First-principles data

crystal & space group & case & method & mean binding energy of the K [eV per atom] & mean voltage for removing all the K [V] & swelling with the K, against the emptied crystal [%] & energy above rivals with all the K removed [meV per atom] \\
\hline
potassium tungsten oxide (K₃W₄O₁₂) & P4/mmm, #123 & element: K & r2SCAN & 2.72 & 2.72 & 7.8 & 45 \\